DFT results

rVV10 predicts that C24H15BiF6O8S8 (No. 2) has a unit cell volume (Z = 1) of 705.1 Å³. r²SCAN gives In2C (No. 28) a volume of the unit cell (72 atoms) of 1508 Å³. PBE+U gives CoBr2 (P-3m1) a conventional cell volume (3 atoms) of 89.34 Å³. r2SCAN+rVV10 gives ordered PbSe0.25S0.75 (No. 166) a unit-cell volume (hexagonal axes) of 647.0 Å³ and a number of atoms in the cell of 24. r2SCAN+rVV10 predicts that ordered Cs0.25Rb0.75Br (No. 65) has a cell volume of 670.2 Å³ and a number of atoms in the cell of 16. r2SCAN+rVV10 predicts that BaThBi4 (No. 63) has a unit cell volume (24 atoms) of 821.3 Å³. PBEsol predicts that PbCdSSe (No. 160) has a unit-cell volume (hexagonal axes, Z = 3) of 286.2 Å³ and a volume per atom of 23.85 Å³. r²SCAN gives BaCa4Mg (No. 123) a volume of the unit cell (Z = 1) of 256.9 Å³ and a volume per atom of 42.82 Å³. r²SCAN gives barium dimolybdate (No. 2) a unit cell volume of 1230 Å³, a number of formula units Z of 8 and a volume per atom of 15.38 Å³. r²SCAN predicts that Cs2PO3 (No. 12) has a conventional cell volume (24 atoms) of 560.4 Å³. r²SCAN gives La4Ag2AuIn (No. 166) a cell volume (hexagonal axes) of 678.7 Å³, a number of formula units Z of 3 and a volume per atom of 28.28 Å³. r2SCAN+rVV10 gives Sc4PS2 (No. 63) a unit cell volume of 518.8 Å³ and a number of formula units Z of 4.